{"formula": "pseudowollastonite-type SrGeO₃", "xc": "r2SCAN0", "cell volume V (Z = 12) [Å³]": 945.6}
{"formula": "CuNi7S16", "sg": "P-1", "xc": "HSE06", "unit cell volume (Z = 1) [Å³]": 380.4}
{"formula": "hcp Al", "sg": "P6₃/mmc", "xc": "EAM (force field)", "conventional cell volume [Å³]": 34.03, "number of atoms in the cell": 2}
{"formula": "MgNi2Sn", "sg": "Fm-3m", "xc": "r2SCAN", "volume of the conventional unit cell [Å³]": 228.0, "number of atoms in the cell": 16}
{"formula": "Ni(OH)₄", "sg": "Aea2", "xc": "r2SCAN+U+rVV10", "conventional cell volume (Z = 4) [Å³]": 235.4}
{"formula": "Rh₂TiTe₄", "sg": "C2/m", "xc": "r2SCAN", "volume of the unit cell (Z = 2) [Å³]": 332.6}
{"formula": "fcc Pt", "xc": "PBE", "unit-cell volume (4 atoms) [Å³]": 62.37}
{"formula": "In₂SSe₂", "sg": "Cm", "xc": "r2SCAN", "volume of the conventional unit cell (Z = 2) [Å³]": 290.3}
{"formula": "Sr2CaGa3Si3H3", "sg": "R3", "xc": "PBE", "unit cell volume (hexagonal axes, Z = 3) [Å³]": 667.9}
{"formula": "Li2TeS", "sg": "Cm", "xc": "r2SCAN", "unit cell volume [Å³]": 187.3, "number of atoms in the cell": 8}
{"formula": "AgAu₅Cu₁₀", "sg": "Immm", "xc": "EAM (force field)", "cell volume V [Å³]": 445.9, "number of atoms in the cell": 32, "volume per atom [Å³]": 13.94}
{"formula": "Li₅MnO₄", "sg": "Aea2", "xc": "PBE+U", "cell volume [Å³]": 400.0, "number of atoms in the cell": 40, "volume per atom [Å³]": 10.00}